First-principles data

[r2SCAN+rVV10] Bi2CeTl3Se6 in C2/m: E_form = -0.86 eV per atom
[r²SCAN] InGeTaO6 in P42nm: E_form = -2.30 eV per atom
[r²SCAN] Sn4PdBa in Cmcm: E_form = -0.48 eV per atom
[r²SCAN] RhLaH6 in R-3m, spin polarization neglected: E_form = -0.46 eV per atom